tetragonal As2DyGdO2Zn2 in P4mm by r2SCAN => M_tot (excl. Dy 4f) 0.00 μB per formula unit
rhombohedral rubidium cerium dysprosium sulfide (Rb4Ce3DyS8) in R-3m by r²SCAN+rVV10 => M_tot (excl. Dy 4f) 1 μB per formula unit, μ0M excluding Dy 4f moments 0.025 T